Within r²SCAN, Pu<sub>2</sub>CuBa<sub>3</sub>O<sub>9</sub> (space group C2/m, no. 12) is found to have a unit cell volume (Z = 2) of 459.0 Å³.

SnCaBr<sub>4</sub> (space group C2/m, no. 12) was studied in rev-vdW-DF2, where its unit cell volume equals 397.9 Å³, its number of atoms in the cell equals 12 and its volume per atom equals 33.16 Å³.

Co<sub>3</sub>Rh<sub>2</sub>Ru (space group P3m1, no. 156) was studied in MACE-MPA-0 (machine-learned potential), where its unit cell volume (6 atoms) equals 76.45 Å³ and its volume per atom equals 12.74 Å³.

Within rMS-RPBEl, Sn<sub>2</sub>Y<sub>2</sub>Ba<sub>2</sub>O (space group I4/mmm, no. 139) is found to have a volume of the conventional unit cell (Z = 2) of 434.3 Å³.

Sn<sub>2</sub>NiPr (space group Cmcm, no. 63) was studied in r²SCAN, where its unit-cell volume (Z = 4) equals 368.6 Å³.

Within r²SCAN+rVV10, CuMn<sub>7</sub>O<sub>8</sub> (space group P4/mmm, no. 123) (remark: not the ground state) is found to have a unit cell volume (Z = 1) of 170.0 Å³.

Within DFT-LDA, Al<sub>2</sub>GaN<sub>3</sub> (space group Immm, no. 71) is found to have a unit cell volume (Z = 2) of 101.7 Å³ and a volume per atom of 8.472 Å³.

Within AM05, Sr2Zn3CdO6 (space group C2) is found to have a cell volume V of 311.4 Å³, a number of formula units Z of 2 and a volume per atom of 12.97 Å³.

ZnCuO<sub>2</sub> (space group P3m1, no. 156) was studied in SevenNet-0 (machine-learned potential), where its unit cell volume equals 48.26 Å³ and its number of formula units Z equals 1.

YGaO3 (space group R-3c) was studied in DFT-LDA, where its unit cell volume (hexagonal axes) equals 320.5 Å³ and its number of formula units Z equals 6.

Within HSE, Cs<sub>2</sub>Fe<sub>2</sub>HfO<sub>11</sub>P<sub>2</sub> (space group P321, no. 150) is found to have a volume of the conventional unit cell of 305.5 Å³ and a number of atoms in the cell of 18.

InPS<sub>2</sub>Se<sub>2</sub> (space group C2, no. 5) was studied in TM, where its unit cell volume equals 306.2 Å³, its number of atoms in the cell equals 12 and its volume per atom equals 25.52 Å³.

δ-niobium(III) nitride was studied in GGA-PBE, where its unit cell volume (Z = 4) equals 85.78 Å³.

YCa<sub>2</sub>SrSe<sub>4</sub> (space group P2/m, no. 10) was studied in r²SCAN+rVV10, where its unit cell volume (8 atoms) equals 208.4 Å³ and its volume per atom equals 26.05 Å³.

Within r²SCAN, Co<sub>2</sub>NpSi<sub>2</sub> (space group I4/mmm, no. 139) (remark: not the ground state) is found to have a unit cell volume (Z = 2) of 145.8 Å³.

KTe (dipotassium ditelluride) (space group Pbam, no. 55) was studied in GGA-PBEsol, where its unit cell volume (8 atoms) equals 273.2 Å³ and its volume per atom equals 34.15 Å³.